r2SCAN meta-GGA run on elpasolite Cs2NaScF6 (Fm-3m) finished: cell volume V = 686.8 Å³, number of formula units Z = 4, volume per atom = 17.17 Å³
HSE06 hybrid DFT run on SnPN3 (P21) finished: unit cell volume = 136.3 Å³, number of formula units Z = 2, volume per atom = 13.63 Å³
r2SCAN+D4 run on TeO2 (P2_12_12_1) finished: unit cell volume (12 atoms) = 184.3 Å³
r2SCAN+D3(BJ) run on InSbSe2Te (P3m1) finished: unit cell volume (Z = 1) = 140.4 Å³
DFT (PBEsol) run on Mg2ZnCdS4 (I-4) finished: unit cell volume (16 atoms) = 354.9 Å³
PET-OMat-S (machine-learned potential) run on LiB3S5 (P1) finished: volume of the conventional unit cell = 168.6 Å³, number of formula units Z = 1
DFT (PBEsol) run on ScIn2Al (I-4m2) finished: unit-cell volume = 165.6 Å³, number of atoms in the cell = 8, volume per atom = 20.71 Å³
rSCAN run on MgB2C2 (P-3m1) finished: unit cell volume = 36.59 Å³, number of atoms in the cell = 5, volume per atom = 7.317 Å³
r2SCAN meta-GGA run on Sr2PdAl4Si3 (P-4m2) finished: volume of the conventional unit cell (10 atoms) = 200.7 Å³
PET-MAD-S 1.6 (machine-learned potential) run on NaMg2AlTe4 (I-42m) finished: unit cell volume = 543.5 Å³, number of atoms in the cell = 16, volume per atom = 33.97 Å³
r2SCAN+rVV10 run on MgI2 (P-3m1) finished: volume of the unit cell = 244.8 Å³, number of atoms in the cell = 6
r2SCAN meta-GGA run on SrCa4Si2 (Pnma) finished: unit-cell volume = 879.5 Å³, number of formula units Z = 4